Computed values

Q: What does DFT (r2SCAN) give for monoclinic Pd$_{2}$I$_{3}$Br (P2$_{1}$, #4)?
A: The energy of formation is -0.31 eV per atom.

Task: estimate the r²SCAN+rVV10 result for Cu$_{6}$Sn$_{5}$ (001) [C2/c] on top of TaO$_{2}$ (110) [P4$_{2}$/mnm].
Answer: shortest distance across 1.93 Å and contact potential 0.86 eV

Task: estimate the r²SCAN+rVV10 result for monoclinic Bi$_{2}$PrK$_{3}$Se$_{6}$ (C2/m, #12) (remark: 4f levels left out).
Answer: calculated band gap 2.34 eV

Q: What does OFR2 give for L10 PtV (biaxially strained by +3% in the (100) plane)?
A: The density of states within about 0.2 eV of the Fermi level is 0.737 states/eV per atom, the mean Fermi velocity is 4.370 10⁵ m/s, the energy relative to the unstrained cell is 43.94 meV/atom and the mean in-plane stress, positive in tension is 16.35 GPa.

Task: estimate the DFT (r2SCAN) result for orthorhombic La$_{3}$Ge$_{5}$ (Cmcm, #63).
Answer: electrons per atom (filled shells, La 5d) 2.2, band centre from the Fermi level (filled shells, La 5d) -2.73 eV, electrons per atom (filled shells, La 4f) 0.2, band centre from the Fermi level (filled shells, La 4f) -1.64 eV, electrons per atom (filled shells, Ge 4s) 1.4 and band centre from the Fermi level (filled shells, Ge 4s) -8.59 eV

Q: What does r²SCAN+rVV10 give for orthorhombic Al$_{2}$Ba$_{3}$As$_{4}$ (Pnma, #62)?
A: The shear modulus is 24.8 GPa, the Young's modulus is 62.4 GPa, the Poisson ratio is 0.26, the density is 4.88 g/cm³, the hydrostatic bulk modulus is 42.5 GPa and the universal anisotropy index is 0.08.
When Al2Ba3As4 (orthorhombic) is measured, the density is 4.909 g/cm³ (200 K, from X-ray cell).

Q: What does DFT (r2SCAN) give for tetragonal MnCr$_{2}$GeN (I4/mcm, #140)?
A: The field gradient Vzz (N) is 1.32 ×10²¹ V/m², the field gradient's asymmetry (N) is 0.00, the quadrupole coupling size (N) is 0.652 MHz and the highest NQR line (N) is 0.489 MHz.

Q: What does r²SCAN+rVV10 give for monoclinic Np$_{3}$K$_{2}$RbS$_{8}$ (Cm, #8)?
A: The energy of formation is -1.62 eV per atom.